Calculated properties

Crystal & Symmetry & System & experiment & Functional & Remark & Enthalpy of formation [eV/atom] \\
\hline
Bi₂GeTeSe₃ & R3m & - & - & r2SCAN+rVV10 & - & -0.31 \\
MgMnSeS & Pmm2 & - & - & DFT-r2SCAN & - & -1.28 \\
Pt₄Te₃S & I4̄2m & - & - & DFT (LDA) & - & -0.12 \\
Co₃RhP₈ & P1 & - & - & DFT-r2SCAN & - & -0.55 \\
HfGeTe & P4/nmm & - & - & r2SCAN+rVV10 & - & -0.77 \\
RbTlNi₄S₄ & P4/mmm & - & - & r2SCAN+rVV10 & - & -0.57 \\
Li2B2O3F2 & R32 & - & - & DFT-r2SCAN & - & -2.75 \\
Li₃La₃Bi₄ & I4̄3d & - & - & DFT-r2SCAN & - & -0.88 \\
LuRh₆SiAs₃ & P6̄m2 & - & - & DFT-r2SCAN & - & -0.84 \\
PtTl₂ & I4/mcm & - & - & DFT-r2SCAN & - & -0.12 \\
Au₂ICl & Cmm2 & - & - & r2SCAN+rVV10 & - & -0.16 \\
HgGaF₄ & P1̄ & - & - & DFT-HSE06 & - & -2.28 \\
Li₂Ni₂CoO₅ & C2/m & - & - & r2SCAN+U & - & -1.50 \\
GeH₃Br & Cmc2₁ & - & - & r2SCAN+D4 & - & -0.13 \\
SrSnCO & P3m1 & - & - & MACE-MPA-0 (machine-learned potential) & - & -0.74 \\
Pb₃UO₆ & Pnma & - & - & DFT-r2SCAN & - & -2.12 \\
Sn2P2S6 & P-1 & - & - & r2SCAN+rVV10 & - & -0.41 \\
Zr2ZnC & P63/mmc & - & - & DFT-PBEsol & - & -0.54 \\
perovskite CaZrS₃ & - & - & - & DFT-r2SCAN & - & -2.04 \\
BaCdSbH & P4/nmm & - & - & r2SCAN+rVV10 & - & -0.73 \\
Pb₂MnF₆ & Fmm2 & - & - & r2SCAN+U & - & -2.67 \\
Na₃TaNb₂O₉ & P3̄m1 & - & - & DFT-PBE & - & -2.57 \\
GeScSbSe₄ & R3m & 2D slab, 1L & - & PBE+D3(BJ) & - & -0.42 \\
Mn2Ir4AlSb & P4/mmm & - & - & DFT-r2SCAN & - & -0.47 \\
RhIrAl₂ & P4/mmm & - & - & DFT-r2SCAN & - & -1.11 \\
Sr2Co2NiSi5 & P4mm & - & - & DFT-r2SCAN & - & -0.38 \\
Ni₂GeSi & Pmm2 & - & - & DFT (LDA) & doubtful: it includes the strain energy of another functional's geometry & -0.30 \\
Mn₂STe & R3m & - & - & PET-OMat-S (machine-learned potential) & - & -0.25 \\
LiAlO₂ & P6₃mc & - & LiAlO2 (phase not stated): formation enthalpy = -1190 kJ/mol (298 K) & DFT-r2SCAN & - & -2.93 \\
RbSb₂S₄ & P1̄ & - & - & DFT-PBE & - & -0.52 \\
Li₂CAs₂ & I4/mmm & - & - & DFT (LDA) & - & 0.29 \\
Y₂Co₉Ni₈ & R3̄m & - & - & DFT-r2SCAN & - & -0.14 \\